Calculated properties

PBEsol gives Sc<sub>2</sub>Hf<sub>2</sub>N<sub>3</sub> [C2/m, no. 12] a volume of the unit cell (14 atoms) of 181.6 Å³ and a volume per atom of 12.97 Å³.
PBEsol predicts that ScGaAl<sub>2</sub>N<sub>4</sub> [Pm, no. 6] has a volume of the unit cell (8 atoms) of 92.43 Å³.
r2SCAN+U gives Ni<sub>4</sub>Mn<sub>5</sub>F<sub>18</sub> [P4<sub>2</sub>/mnm, no. 136] a volume of the unit cell of 662.0 Å³ and a number of formula units Z of 2.
PBEsol gives Sc<sub>3</sub>CoMn<sub>2</sub> [P4/mmm, no. 123] a volume of the unit cell of 93.72 Å³ and a number of atoms in the cell of 6.
SevenNet-0 (machine-learned potential) gives PdCo3Ni3 [R3m] a volume of the unit cell (hexagonal axes, 21 atoms) of 247.0 Å³ and a volume per atom of 11.76 Å³.
PBEsol predicts that HfTa<sub>2</sub>Nb<sub>3</sub>N<sub>6</sub> [P-6m2, no. 187] has a volume of the unit cell of 126.9 Å³ and a number of formula units Z of 1.
r2SCAN gives glaserite-type tripotassium sodium diselenate a volume of the unit cell (14 atoms) of 220.9 Å³.
rev-vdW-DF2 gives BSe [Fmm2] a volume of the unit cell of 263.6 Å³, a number of formula units Z of 8 and a volume per atom of 16.48 Å³.
r2SCAN gives epsilon1-copper germanide a volume of the unit cell (8 atoms) of 99.36 Å³.
PBEsol gives MgGa<sub>2</sub>SnN<sub>4</sub> [Pmm2, no. 25] a volume of the unit cell of 101.2 Å³ and a number of atoms in the cell of 8.
r2SCAN predicts that Sr<sub>2</sub>Ca<sub>3</sub>Al<sub>3</sub> [I4cm, no. 108] has a volume of the unit cell of 1086 Å³ and a number of formula units Z of 4.
PET-OMat-S (machine-learned potential) predicts that fcc ruthenium has a volume of the unit cell (4 atoms) of 55.29 Å³.
PBEsol, at 300 K with vibrations, on the crystal relaxed again in that gives skutterudite CeFe4P12 a volume of the unit cell of 461.0 Å³, a number of formula units Z of 2 and a volume per atom of 13.56 Å³.
r2SCAN gives triniobium aluminide (Nb<sub>3</sub>Al) [P4<sub>2</sub>/n, no. 86] a volume of the unit cell of 571.8 Å³, a number of atoms in the cell of 32 and a volume per atom of 17.87 Å³.
AM05+U predicts that Li<sub>2</sub>PbCrO<sub>4</sub> [I-42m, no. 121] has a volume of the unit cell of 192.9 Å³ and a number of formula units Z of 2.
PBEsol gives Sn4O [Pm-3m] a volume of the unit cell (5 atoms) of 113.6 Å³.
PET-OMat-S (machine-learned potential) predicts that EuMg<sub>2</sub>SiGe [Cmcm, no. 63] has a volume of the unit cell of 444.8 Å³ and a number of formula units Z of 4.
PBE gives BaSr<sub>3</sub>Sn<sub>4</sub>O<sub>12</sub> [P-42m, no. 111] a volume of the unit cell of 278.8 Å³ and a number of atoms in the cell of 20.
r2SCAN+D4 gives As4S7 [Cm] a volume of the unit cell (22 atoms) of 630.3 Å³.
PET-MAD-S 1.6 (machine-learned potential) predicts that CuGePS [R3m] has a volume of the unit cell (hexagonal axes, Z = 3) of 225.9 Å³.
r2SCAN predicts that C14 HfFe2 [P63/mmc] has a volume of the unit cell (12 atoms) of 174.4 Å³.
r2SCAN+U gives In2GaCrO6 [R3] a volume of the unit cell (hexagonal axes) of 329.7 Å³, a number of atoms in the cell of 30 and a volume per atom of 10.99 Å³.
PET-MAD-S 1.6 (machine-learned potential) predicts that Au<sub>4</sub>Ga<sub>4</sub>Se<sub>6</sub>TeS [Amm2, no. 38] has a volume of the unit cell of 1158 Å³ and a number of atoms in the cell of 32.
r2SCAN predicts that Ca<sub>2</sub>Ni<sub>3</sub>O<sub>8</sub> [C2/m, no. 12] has a volume of the unit cell (26 atoms) of 287.3 Å³.
r2SCAN predicts that Ba<sub>3</sub>Ag<sub>2</sub>Zn<sub>9</sub> [Immm, no. 71] has a volume of the unit cell of 651.8 Å³, a number of atoms in the cell of 28 and a volume per atom of 23.28 Å³.
r2SCAN predicts that Cs2GaORbS2 [P2_1/c, No. 14] has a volume of the unit cell (Z = 4) of 840.0 Å³ and a volume per atom of 30.00 Å³.
HSEsol predicts that forsterite (magnesium orthosilicate) [Pnma, no. 62] has a volume of the unit cell of 283.9 Å³ and a number of atoms in the cell of 28.
r2SCAN gives Nb3In6Si [P-421m] a volume of the unit cell (80 atoms) of 1748 Å³ and a volume per atom of 21.85 Å³.
HSEsol predicts that Lu<sub>2</sub>O<sub>2</sub>IF [P4/nmm, no. 129] has a volume of the unit cell of 210.0 Å³ and a number of atoms in the cell of 12.
TM gives Pb2SnGeAs4 [I-4] (remark: doubtful: it relaxed to a cell whose proportions differ from the given one's by over 8%) a volume of the unit cell (16 atoms) of 420.9 Å³ and a volume per atom of 26.31 Å³.
r2SCAN predicts that copper aluminum disulfide (CuAlS<sub>2</sub>) [Pmc2<sub>1</sub>, no. 26] has a volume of the unit cell of 147.0 Å³, a number of formula units Z of 2 and a volume per atom of 18.37 Å³.
HSE06 predicts that Ti<sub>2</sub>SnO<sub>6</sub> [P-31m, no. 162] has a volume of the unit cell (Z = 1) of 96.00 Å³ and a volume per atom of 10.67 Å³.